Computed values

r²SCAN run on Sc2Ni6B (scandium nickel boride) (Fm-3m, No. 225) finished: energy of formation = -0.5 eV per atom
r²SCAN run on ZrTaN3 (zirconium tantalum nitride) (Ibca, No. 73) finished: energy of formation = -1.5 eV per atom
r²SCAN run on Er-Mn compound ErMn2 (P6_3/mmc, No. 194) finished: energy of formation = -0.1 eV per atom
r2SCAN+rVV10 run on LiPaSe3 (lithium protactinium selenide) (C2/c, No. 15) finished: energy of formation = -1.5 eV per atom
r²SCAN run on Zr3PdC (zirconium palladium carbide) (Cmcm, No. 63) finished: energy of formation = -0.7 eV per atom
LDA run on Ru-Mo-Cu compound RuMo5Cu2 (P-6m2, No. 187) (remark: doubtful: it includes the strain energy of another functional's geometry) finished: energy of formation = 0.4 eV per atom
rev-vdW-DF2 run on ordered Na1.5Li1.5SbF6 (Ia-3d, No. 230) finished: energy of formation = -2.7 eV per atom
r2SCAN+rVV10 run on BiSc3Te2 (C2/m) finished: energy of formation = -1.2 eV per atom
r²SCAN run on B3 magnesium oxide finished: energy of formation = -2.8 eV per atom [observed: MgO (periclase): formation enthalpy -143.81 kcal/mol (single crystal, 298.15 K, macrocrystal)]
r²SCAN run on TiVInC (titanium vanadium indium carbide) (P-6m2, No. 187) finished: energy of formation = -0.6 eV per atom
LDA run on ordered ZnCl1.5Br0.5 (Pmm2, No. 25) finished: energy of formation = -1.3 eV per atom
r²SCAN run on La-Cu-Ga compound La3Cu4Ga7 (C2/m, No. 12) finished: energy of formation = -0.5 eV per atom
r2SCAN+rVV10 run on LaPdBi2 (I4/mmm) finished: energy of formation = -0.8 eV per atom
r²SCAN run on Ba2CaAlSi2 (barium calcium aluminum silicide) (Ibam, No. 72) finished: energy of formation = -0.4 eV per atom
r²SCAN run on Ti2ZnGe3 (Amm2) finished: energy of formation = -0.4 eV per atom
r2SCAN+rVV10 run on Li3PaSn2Te6 (lithium protactinium tin telluride) (C2/m, No. 12) finished: energy of formation = -0.8 eV per atom
GGA-PBEsol run on RbCdBiBr6 (rubidium cadmium bismuth bromide) (P312, No. 149) finished: energy of formation = -1.2 eV per atom
r²SCAN run on GdPd2Ge (Pnma) finished: energy of formation = -0.9 eV per atom
r2SCAN+rVV10 run on GaGeSbSe (P3m1, No. 156) finished: energy of formation = -0.3 eV per atom
r²SCAN run on ordered BiHf17.5Ti5.5O48 (Cm, No. 8) finished: energy of formation = -3.5 eV per atom
r²SCAN run on La-Ru-Au compound La6Ru3Au (P2_1/m, No. 11) finished: energy of formation = -0.4 eV per atom
r2SCAN+rVV10 run on BaPaTaS6 (barium protactinium tantalum sulfide) (P-31c, No. 163) finished: energy of formation = -1.7 eV per atom
r2SCAN+rVV10 run on Pd6S (palladium sulfide) (P-31c, No. 163) finished: energy of formation = -0.2 eV per atom
r2SCAN+U run on Sr2LaUO6 (strontium lanthanum uranium oxide) (P2_1/c, No. 14) finished: energy of formation = -3.5 eV per atom